{"compound": "rock-salt MgSe", "space_group": "Fm-3m", "method": "r2SCAN", "conventional cell volume (8 atoms) [Å³]": 163.1, "volume per atom [Å³]": 20.39}
{"compound": "LiZnPSe4", "space_group": "I-4", "method": "PET-OMAD-S (machine-learned potential)", "conventional cell volume [Å³]": 340.2, "number of atoms in the cell": 14}
{"compound": "hexagonal MgSnN2 (magnesium tin nitride)", "space_group": "P-6m2", "method": "WC", "conventional cell volume (Z = 1) [Å³]": 53.53, "volume per atom [Å³]": 13.38}
{"compound": "tetragonal PtCuGa2", "space_group": "P4/mmm", "method": "PET-OMat-S (machine-learned potential)", "conventional cell volume [Å³]": 59.00, "number of formula units Z": 1}
{"compound": "orthorhombic RuGa2", "space_group": "Fddd", "method": "PBE0", "conventional cell volume (24 atoms) [Å³]": 334.3}
{"compound": "monoclinic AcGaO3", "space_group": "Cm", "method": "PBEsol", "conventional cell volume (Z = 2) [Å³]": 153.5, "volume per atom [Å³]": 15.35}
{"compound": "rhombohedral CaAsH", "space_group": "R3m", "method": "PBEsol", "conventional cell volume (hexagonal axes, Z = 3) [Å³]": 164.9}
{"compound": "orthorhombic CaIrP", "space_group": "Pmc21", "method": "PET-OMat-S (machine-learned potential)", "conventional cell volume (12 atoms) [Å³]": 236.6}
{"compound": "SrZrO3", "space_group": "Cmcm", "method": "MACE-MPA-0+D3(BJ) (machine-learned potential)", "conventional cell volume [Å³]": 565.9, "number of formula units Z": 8, "volume per atom [Å³]": 14.15}
{"compound": "rhombohedral Ir3Zn4", "space_group": "R-3m", "method": "HISS", "conventional cell volume (hexagonal axes) [Å³]": 310.4, "number of atoms in the cell": 21}
{"compound": "tetragonal CoFe2Ni", "space_group": "P4mm", "method": "PBE", "conventional cell volume [Å³]": 45.35, "number of formula units Z": 1}
{"compound": "hexagonal SrAgCu", "space_group": "P-6m2", "method": "PBEsol", "conventional cell volume [Å³]": 70.38, "number of formula units Z": 1}
{"compound": "CuAu-ordered GaAlN2", "method": "PBEsol", "conventional cell volume [Å³]": 43.66, "number of formula units Z": 1}
{"compound": "rhombohedral Ca2BiSbO6", "space_group": "R3", "method": "r2SCAN", "conventional cell volume (hexagonal axes, Z = 3) [Å³]": 421.5}
{"compound": "orthorhombic Mg2TaN3", "space_group": "Cmc21", "method": "PBE0", "conventional cell volume [Å³]": 315.8, "number of atoms in the cell": 24}
{"compound": "ZnIn4As4S", "space_group": "R3m", "method": "rev-vdW-DF2", "conventional cell volume (hexagonal axes) [Å³]": 837.1, "number of formula units Z": 3}
{"compound": "Cu2GaAlSe4", "space_group": "C2", "method": "PBEsol", "conventional cell volume (16 atoms) [Å³]": 343.0}
{"compound": "monoclinic MgBe2S3", "space_group": "Cc", "method": "r2SCAN", "conventional cell volume [Å³]": 405.0, "number of atoms in the cell": 24, "volume per atom [Å³]": 16.87}
{"compound": "Ni2Co3", "space_group": "I4/mmm", "method": "LDA", "conventional cell volume [Å³]": 102.0, "number of formula units Z": 2}
{"compound": "monoclinic PbZnCl6", "space_group": "C2", "method": "r2SCAN+rVV10", "conventional cell volume (16 atoms) [Å³]": 406.6}
{"compound": "antigorite (Mg48Si34O85(OH)62)", "method": "BLYP", "conventional cell volume [Å³]": 3108, "number of formula units Z": 1}
{"compound": "trigonal Fe3Co4Pt3", "space_group": "P3m1", "method": "MACE-MPA-0 (machine-learned potential)", "conventional cell volume [Å³]": 130.9, "number of formula units Z": 1}
{"compound": "V2CrCo3", "space_group": "Cmmm", "method": "r2SCAN", "conventional cell volume [Å³]": 143.3, "number of formula units Z": 2, "volume per atom [Å³]": 11.94}
{"compound": "W2MoSi", "space_group": "Ama2", "method": "SG4", "conventional cell volume (16 atoms) [Å³]": 234.2}